Computed values

trigonal Cd1 Se1 Te1 Zn1 in P3m1 by SevenNet-l3i5 (machine-learned potential) → unit cell volume 119.3 Å³, number of formula units Z 1
orthorhombic Al2 Ga9 Y3 in Immm by DFT (r2SCAN) → unit cell volume (28 atoms) 525.0 Å³
P2Te3 in Pnma by DFT (PBE) → unit cell volume 565.5 Å³, number of atoms in the cell 20, volume per atom 28.28 Å³
trigonal Cs1 Mn1 O6 Ru1 in P3̄1m by DFT (PBEsol) → unit cell volume (Z = 2) 286.9 Å³, volume per atom 15.94 Å³
tetragonal Al2 Cu2 Ir1 Pt1 Zr2 in P4̄m2 by DFT (r2SCAN) → unit cell volume 125.8 Å³, number of atoms in the cell 8
tetragonal N4 Sc1 Ti3 in I4/mmm by DFT (r2SCAN) → unit cell volume (16 atoms) 158.2 Å³
L10 PdAu in P4/mmm by PET-OMat-S (machine-learned potential) → unit cell volume (Z = 1) 33.10 Å³
monoclinic Cl6 Pu1 Y1 in C2 by r2SCAN+rVV10 → unit cell volume 493.3 Å³, number of formula units Z 2